DFT results

[r2SCAN] Sr6Ga2RuO12 (C2/m, monoclinic): magnetic moment = 0.00 Bohr magnetons per atom
[r2SCAN+rVV10] cubic CsSnCl3 (Pm-3m, cubic): magnetic moment = 0.00 Bohr magnetons per atom
[HSE06] SrSiO3 (P-1): magnetic moment = 0.00 Bohr magnetons per atom
[r2SCAN] Ca8Sn2Ge (C2/m): magnetic moment = 0.25 Bohr magnetons per atom
[r2SCAN-L] ThRh3 (Pm-3m, cubic): magnetic moment = 0.00 Bohr magnetons per atom
[r2SCAN+rVV10] Na2MgF4 (I4/mmm, tetragonal): magnetic moment = 0.00 Bohr magnetons per atom
[PBEsol] Ni2Si (P63/mmc), on the lattice of Pd2Si: magnetic moment = 0.00 Bohr magnetons per atom
[PBEsol] Ta3AlC2 (P6_3/mmc, hexagonal): magnetic moment = 0.00 Bohr magnetons per atom
[r2SCAN+U+rVV10] Cs2TlVI6 (C2/m): magnetic moment = 0.00 Bohr magnetons per atom
[r2SCAN] La2MgAl3 (R-3m, rhombohedral): magnetic moment = 0.00 Bohr magnetons per atom
[r2SCAN] Fe3Rh3Si2 (R3m, rhombohedral): magnetic moment = 1.33 Bohr magnetons per atom
[PBEsol] Co5Ag3 (P3m1, trigonal), spins ferromagnetic: magnetic moment = 1.05 Bohr magnetons per atom
[r2SCAN] Eu3(BO3)2 (C2/c, monoclinic): magnetic moment = 1.91 Bohr magnetons per atom
[PBEsol] CoNi5 (P4/mmm, tetragonal), +1% biaxial strain in the (001) plane: magnetic moment = 0.79 Bohr magnetons per atom
[r2SCAN] ZrO2 (Pbcn, orthorhombic): magnetic moment = 0.00 Bohr magnetons per atom
[PBEsol] GdCuO2 (P6_3/mmc, hexagonal): magnetic moment = 1.75 Bohr magnetons per atom
[r2SCAN] Mg3Ag4 (I4/mmm, tetragonal): magnetic moment = 0.00 Bohr magnetons per atom
[HSE06] Co4ZnGa3 (R-3m, rhombohedral), (11-20) facet, 6.0 Å film (remark: doubtful: the cells may be in different spin or electronic states, so their differences needn't come from the stated change): magnetic moment = 0.84 Bohr magnetons per atom
[r2SCAN] TaW3C4 (P-6m2, hexagonal): magnetic moment = 0.00 Bohr magnetons per atom
[AM05] MnFePtNi3 (P4mm, tetragonal): magnetic moment = 1.36 Bohr magnetons per atom
[r2SCAN] Ni4CuZn3 (P4/mmm): magnetic moment = 0.00 Bohr magnetons per atom
[r2SCAN] PaPuS4 (P4/mmm, tetragonal): magnetic moment = 0.83 Bohr magnetons per atom
[r2SCAN+U] Li4FeCrO6 (P1, triclinic): magnetic moment = 0.00 Bohr magnetons per atom
[r2SCAN] Sr3AlTi2O9 (P-3m1, trigonal): magnetic moment = 0.06 Bohr magnetons per atom
[r2SCAN+U+rVV10] K3Mn2Cl7 (I4/mmm, tetragonal): magnetic moment = 0.00 Bohr magnetons per atom
[r2SCAN+rVV10] Ba2Ni2Si (R-3m): magnetic moment = 0.19 Bohr magnetons per atom
[r2SCAN] CsNpPuO6 (C2/m, monoclinic): magnetic moment = 0.33 Bohr magnetons per atom
[r2SCAN] Ta4ReRu (Cmmm, orthorhombic): magnetic moment = 0.00 Bohr magnetons per atom
[PBEsol] Cs4CrGeBr12 (R-3m, rhombohedral), +3% uniaxial strain along [0001]: magnetic moment = 0.12 Bohr magnetons per atom
[r2SCAN+U] Fe4Mo3O14 (P4_2/mnm, tetragonal): magnetic moment = 0.00 Bohr magnetons per atom
[r2SCAN] RaLaMgRuO6 (I-4): magnetic moment = 0.00 Bohr magnetons per atom
[r2SCAN+U] Na2AgNiO4 (P2/m, monoclinic): magnetic moment = 0.12 Bohr magnetons per atom